DFT results

According to HSE06, RbSrBi (space group P4/nmm, no. 129) has a volume of the unit cell of 294.4 Å³, a number of formula units Z of 2 and a volume per atom of 49.07 Å³.